Computed values

BaAg2GeTe3S (space group P1); HSE06 + SOC; intrinsic thermopower at room temperature -122 uV/K; intrinsic thermopower at 600 K -63 uV/K; intrinsic thermopower at 900 K -47 uV/K
Ca4In2N (space group I41/amd); HSE06 + SOC; intrinsic thermopower at room temperature 6 uV/K; intrinsic thermopower at 600 K 14 uV/K; intrinsic thermopower at 900 K 22 uV/K
rhombohedral barium bismuthate (space group R-3); HSE06 + SOC; undoped a-axis Seebeck coefficient at 600 K -215 uV/K; undoped a-axis Seebeck coefficient at 900 K -145 uV/K; Seebeck tensor component Scc at 600 K without doping -143 uV/K; Seebeck tensor component Scc at 900 K without doping -96 uV/K
TiS2 (titanium disulfide) (space group P63mc); HSE06 + SOC; intrinsic thermopower at 600 K 204 uV/K; intrinsic thermopower at 900 K 127 uV/K
KMo3Se3 (space group P63/m); HSE06 + SOC; intrinsic thermopower at room temperature -2 uV/K; intrinsic thermopower at 600 K -3 uV/K; intrinsic thermopower at 900 K -4 uV/K
BaCaZnSb2 (space group Cmc21); HSE06 + SOC; intrinsic thermopower at room temperature -46 uV/K; intrinsic thermopower at 600 K -51 uV/K; intrinsic thermopower at 900 K -49 uV/K
Ge2TeS (space group P21/m); r2SCAN + SOC (remark: The undoped crystal's own electrons and holes change the coefficient by 10 μV/K or more up to 10¹⁸ per cm³ at 600 K and up to 10¹⁹ at 900 K, and the second set's often at heavier doping and lower temperature too. Those values hang on the gap, and on giving electrons and holes the same relaxation time. r2SCAN usually makes a gap too narrow. HSE06 gives these bands a gap of 0.83 eV); thermopower S (undoped, best-conducting direction, 600 K) 147 uV/K; thermopower S (undoped, best-conducting direction, 900 K) 152 uV/K; 300 K undoped thermopower along the axis of second-highest σ 788 uV/K; 600 K undoped thermopower along the axis of second-highest σ 367 uV/K; 900 K undoped thermopower along the axis of second-highest σ 185 uV/K
Sn4GeTe5 (space group I4); HSE06 + SOC; undoped a-axis Seebeck coefficient at room temperature 139 uV/K; undoped a-axis Seebeck coefficient at 600 K 121 uV/K; undoped a-axis Seebeck coefficient at 900 K 89 uV/K; Seebeck tensor component Scc at room temperature without doping -22 uV/K; Seebeck tensor component Scc at 600 K without doping 15 uV/K; Seebeck tensor component Scc at 900 K without doping 28 uV/K
TiSnS3 (space group Pnma); r2SCAN + SOC (remark: The undoped crystal's own electrons and holes change the coefficient by 10 μV/K or more up to 10¹⁹ per cm³ at 600 K and up to 10²⁰ at 900 K, and the second set's often at heavier doping and lower temperature too. Those values hang on the gap, and on giving electrons and holes the same relaxation time. r2SCAN usually makes a gap too narrow. HSE06 gives these bands a gap of 0.82 eV); Seebeck tensor component Scc at room temperature without doping 627 uV/K; Seebeck tensor component Scc at 600 K without doping 394 uV/K; Seebeck tensor component Scc at 900 K without doping 296 uV/K
SrSnS3 (space group Pnma); r2SCAN + SOC (remark: The undoped crystal's own electrons and holes change the coefficient by 10 μV/K or more up to 10¹⁸ per cm³ at 900 K, and the second set's often at heavier doping and lower temperature too. Those values hang on the gap, and on giving electrons and holes the same relaxation time. r2SCAN usually makes a gap too narrow. HSE06 gives these bands a gap of 1.61 eV); undoped a-axis Seebeck coefficient at 600 K 535 uV/K; undoped a-axis Seebeck coefficient at 900 K 397 uV/K; undoped b-axis Seebeck coefficient at 600 K -407 uV/K; undoped b-axis Seebeck coefficient at 900 K -321 uV/K; Seebeck tensor component Scc at 600 K without doping -998 uV/K; Seebeck tensor component Scc at 900 K without doping -670 uV/K
BiRhSe (space group P213); r2SCAN + SOC (remark: The undoped crystal's own electrons and holes change the coefficient by 10 μV/K or more up to 10¹⁸ per cm³ at 300 K, up to 10¹⁹ at 600 K and up to 10²⁰ at 900 K, and the second set's often at heavier doping and lower temperature too. Those values hang on the gap, and on giving electrons and holes the same relaxation time. r2SCAN usually makes a gap too narrow. HSE06 gives these bands a gap of 0.54 eV); intrinsic thermopower at room temperature 236 uV/K; intrinsic thermopower at 600 K 109 uV/K; intrinsic thermopower at 900 K 47 uV/K
Ba4Sn2O (space group P21/m); r2SCAN + SOC (remark: The undoped crystal's own electrons and holes change the coefficient by 10 μV/K or more up to 10²⁰ per cm³ at 300 K, up to 10²⁰ at 600 K and up to 10²⁰ at 900 K, and the second set's often at heavier doping and lower temperature too. Those values, of which some even have their sign reversed, hang on the overlap, and on giving electrons and holes the same relaxation time. r2SCAN can close a real gap. HSE06 gives these bands no gap); thermopower S (undoped, best-conducting direction, 300 K) -26 uV/K; thermopower S (undoped, best-conducting direction, 600 K) -38 uV/K; thermopower S (undoped, best-conducting direction, 900 K) -37 uV/K; 300 K undoped thermopower along the axis of second-highest σ 6 uV/K; 600 K undoped thermopower along the axis of second-highest σ 44 uV/K; 900 K undoped thermopower along the axis of second-highest σ 46 uV/K
Sr3In5 (space group Cmcm); r2SCAN + SOC (remark: The undoped crystal's own electrons and holes change the coefficient by 10 μV/K or more up to 10²¹ per cm³ at 300 K, up to 10²¹ at 600 K and up to 10²¹ at 900 K, and the second set's often at heavier doping and lower temperature too. Those values hang on the overlap, and on giving electrons and holes the same relaxation time. r2SCAN can close a real gap. HSE06 gives these bands no gap); Seebeck tensor component Scc at room temperature without doping 15 uV/K; Seebeck tensor component Scc at 600 K without doping 28 uV/K; Seebeck tensor component Scc at 900 K without doping 38 uV/K
CdZn4Se4S (space group Imm2); r2SCAN + SOC; undoped a-axis Seebeck coefficient at 900 K -615 uV/K; undoped b-axis Seebeck coefficient at 900 K -712 uV/K; Seebeck tensor component Scc at 900 K without doping -653 uV/K
AlSiP (space group R3m); r2SCAN + SOC; undoped a-axis Seebeck coefficient at 900 K -290 uV/K; Seebeck tensor component Scc at 900 K without doping -192 uV/K
BaLaAuTe2Se (space group Cmcm); r2SCAN + SOC (remark: The undoped crystal's own electrons and holes change the coefficient by 10 μV/K or more up to 10¹⁸ per cm³ at 900 K, and the second set's often at heavier doping and lower temperature too. Those values hang on the gap, and on giving electrons and holes the same relaxation time. r2SCAN usually makes a gap too narrow. HSE06 gives these bands a gap of 1.31 eV); intrinsic thermopower at 900 K -58 uV/K